Within PBEsol+DMFT, Heusler MnRh2Si is found to have a maximum dynamically screened moment of a d shell in the paramagnetic state of 3.825 Bohr magnetons and a maximum instantaneous local moment of a d shell of 3.939 Bohr magnetons. Within PBEsol+DMFT, MnRhPtIn (space group F-43m) is found to have a maximum dynamically screened moment of a d shell in the paramagnetic state of 4.017 Bohr magnetons and a maximum instantaneous local moment of a d shell of 4.107 Bohr magnetons. Fe5Pt3 (space group I-4m2) was studied in PBEsol+DMFT, where its maximum dynamically screened moment of a d shell in the paramagnetic state equals 2.664 Bohr magnetons and its maximum instantaneous local moment of a d shell equals 2.871 Bohr magnetons. MnPdNiGa (space group I-4m2) (+2% (001) biaxial strain, out-of-plane dimension fixed) was studied in PBEsol+DMFT, where its maximum dynamically screened moment of a d shell in the paramagnetic state equals 3.683 Bohr magnetons and its maximum instantaneous local moment of a d shell equals 3.808 Bohr magnetons. Within PBEsol+DMFT, RhIn2 (space group P4/mmm) is found to have a maximum dynamically screened moment of a d shell in the paramagnetic state of 0.049 Bohr magnetons, a maximum instantaneous local moment of a d shell of 1.140 Bohr magnetons and a quasiparticle mass renormalization of 1.065. Ni3Sb (space group P6_3/mmc) was studied in PBEsol+DMFT, where its maximum dynamically screened moment of a d shell in the paramagnetic state equals 0.089 Bohr magnetons, its maximum instantaneous local moment of a d shell equals 0.975 Bohr magnetons and its quasiparticle mass renormalization equals 1.508. Hf5Pd3 (space group P4/mmm) was studied in PBEsol+DMFT, where its maximum dynamically screened moment of a d shell in the paramagnetic state equals 0.034 Bohr magnetons, its maximum instantaneous local moment of a d shell equals 0.817 Bohr magnetons and its quasiparticle mass renormalization equals 1.008. Co2AgNi5 (space group P2) ((001) in-plane biaxial strain of +1.5%) was studied in PBEsol+DMFT, where its maximum dynamically screened moment of a d shell in the paramagnetic state equals 1.423 Bohr magnetons, its maximum instantaneous local moment of a d shell equals 1.801 Bohr magnetons and its quasiparticle mass renormalization equals 3.306. SrFeCoSi2 (space group F222) was studied in PBEsol+DMFT, where its maximum dynamically screened moment of a d shell in the paramagnetic state equals 0.302 Bohr magnetons, its maximum instantaneous local moment of a d shell equals 1.701 Bohr magnetons and its quasiparticle mass renormalization equals 1.319. Within PBEsol+DMFT, MnSnPb (space group Ima2) is found to have a maximum dynamically screened moment of a d shell in the paramagnetic state of 2.835 Bohr magnetons and a maximum instantaneous local moment of a d shell of 3.165 Bohr magnetons. L12 TaCo3 (+1.5% (001) biaxial strain, out-of-plane dimension fixed) was studied in PBEsol+DMFT, where its maximum dynamically screened moment of a d shell in the paramagnetic state equals 0.255 Bohr magnetons, its maximum instantaneous local moment of a d shell equals 1.455 Bohr magnetons and its quasiparticle mass renormalization equals 1.520. Within PBEsol+DMFT, TiCo (space group Pm-3m) is found to have a maximum dynamically screened moment of a d shell in the paramagnetic state of 0.432 Bohr magnetons and a maximum instantaneous local moment of a d shell of 1.625 Bohr magnetons. MgHfNiZn (space group F-43m) (on the lattice of MgHfPtZn) was studied in PBEsol+DMFT, where its maximum dynamically screened moment of a d shell in the paramagnetic state equals 0.099 Bohr magnetons, its maximum instantaneous local moment of a d shell equals 1.000 Bohr magnetons and its quasiparticle mass renormalization equals 1.173. IrRu6 (space group R-3m) was studied in PBEsol+DMFT, where its maximum dynamically screened moment of a d shell in the paramagnetic state equals 0.142 Bohr magnetons, its maximum instantaneous local moment of a d shell equals 1.594 Bohr magnetons and its quasiparticle mass renormalization equals 1.197. Within PBEsol+DMFT, a Nb(Al) center in L12 trinickel aluminide (substituted fraction x = 1/8) is found to have a maximum dynamically screened moment of a d shell in the paramagnetic state of 0.143 Bohr magnetons and a maximum instantaneous local moment of a d shell of 1.722 Bohr magnetons. Ni substituting for Ti in L12 TiPd3 (space group Pm-3m) (1 in 8) was studied in PBEsol+DMFT, where its maximum dynamically screened moment of a d shell in the paramagnetic state equals 0.927 Bohr magnetons and its maximum instantaneous local moment of a d shell equals 1.597 Bohr magnetons. A neutral Cr vacancy (site 2 of 2) in Cr2NbMoN4 (space group P3m1) (32-atom cell) was studied in PBEsol+DMFT, where its maximum dynamically screened moment of a d shell in the paramagnetic state equals 2.017 Bohr magnetons and its maximum instantaneous local moment of a d shell equals 2.547 Bohr magnetons. MoCo (space group Pmma) was studied in PBEsol+DMFT, where its maximum dynamically screened moment of a d shell in the paramagnetic state equals 0.177 Bohr magnetons, its maximum instantaneous local moment of a d shell equals 1.764 Bohr magnetons and its quasiparticle mass renormalization equals 1.323. A Mn(Ge)× center (site 1 of 3) in HfMn6Ge6 (space group P6/mmm) (supercell size: 39 atoms) was studied in PBEsol+DMFT, where its maximum dynamically screened moment of a d shell in the paramagnetic state equals 2.437 Bohr magnetons and its maximum instantaneous local moment of a d shell equals 3.000 Bohr magnetons. NiAg2CuO4 (space group P2/m) was studied in PBEsol+DMFT, where its maximum dynamically screened moment of a d shell in the paramagnetic state equals 1.765 Bohr magnetons and its maximum instantaneous local moment of a d shell equals 1.828 Bohr magnetons. Sr2FeNbO6 (strontium iron niobate) (space group C2/m) (uniaxial [010] strain of +1.2%) was studied in PBEsol+DMFT (remark: not the ground state), where its maximum dynamically screened moment of a d shell in the paramagnetic state equals 4.679 Bohr magnetons and its maximum instantaneous local moment of a d shell equals 4.709 Bohr magnetons. Within PBEsol+DMFT, a Va(Ni)× center in K2NiBr5 (space group I4mm) (supercell size: 32 atoms) is found to have a maximum dynamically screened moment of a d shell in the paramagnetic state of 1.446 Bohr magnetons and a maximum instantaneous local moment of a d shell of 1.633 Bohr magnetons. Ca2MgNi2O6 (space group Amm2) was studied in PBEsol+DMFT, where its maximum dynamically screened moment of a d shell in the paramagnetic state equals 1.048 Bohr magnetons and its maximum instantaneous local moment of a d shell equals 1.445 Bohr magnetons. The (100) surface of Rb2NiCl5 (space group I4mm) (7.0 Å film) was studied in PBEsol+DMFT, where its maximum dynamically screened moment of a d shell in the paramagnetic state equals 1.036 Bohr magnetons and its maximum instantaneous local moment of a d shell equals 1.383 Bohr magnetons. Within PBEsol+DMFT, Mn2Fe4SiGe (space group P4/mmm) is found to have a maximum dynamically screened moment of a d shell in the paramagnetic state of 2.862 Bohr magnetons and a maximum instantaneous local moment of a d shell of 3.162 Bohr magnetons. Within PBEsol+DMFT, V6ON5 (space group I4/mmm) (lattice fixed to that of Nb6ON5) is found to have a maximum dynamically screened moment of a d shell in the paramagnetic state of 0.530 Bohr magnetons, a maximum instantaneous local moment of a d shell of 1.880 Bohr magnetons and a quasiparticle mass renormalization of 1.584. Within PBEsol+DMFT, CoGa2Se4 (space group I-42m) (+0.75% biaxial strain in the (001) plane) is found to have a maximum dynamically screened moment of a d shell in the paramagnetic state of 2.833 Bohr magnetons and a maximum instantaneous local moment of a d shell of 2.873 Bohr magnetons. Within PBEsol+DMFT, Pt2NiPdO8 (space group P-1) is found to have a maximum dynamically screened moment of a d shell in the paramagnetic state of 0.113 Bohr magnetons and a maximum instantaneous local moment of a d shell of 1.229 Bohr magnetons. The (100) surface of BaCoNiP2 (space group I-4m2) (5.7 Å film) was studied in PBEsol+DMFT, where its maximum dynamically screened moment of a d shell in the paramagnetic state equals 0.171 Bohr magnetons, its maximum instantaneous local moment of a d shell equals 1.401 Bohr magnetons and its quasiparticle mass renormalization equals 1.193. Gd2MnFe2 (space group Immm) was studied in PBEsol+DMFT, where its maximum dynamically screened moment of a d shell in the paramagnetic state equals 0.791 Bohr magnetons, its maximum instantaneous local moment of a d shell equals 2.224 Bohr magnetons and its quasiparticle mass renormalization equals 1.798. Ru2RhNi2Ga5 (space group R-3m) was studied in PBEsol+DMFT, where its maximum dynamically screened moment of a d shell in the paramagnetic state equals 0.079 Bohr magnetons, its maximum instantaneous local moment of a d shell equals 1.432 Bohr magnetons and its quasiparticle mass renormalization equals 1.193. Within PBEsol+DMFT, Pb2FeNbO6 (space group P4/mmm) is found to have a maximum dynamically screened moment of a d shell in the paramagnetic state of 4.607 Bohr magnetons and a maximum instantaneous local moment of a d shell of 4.646 Bohr magnetons.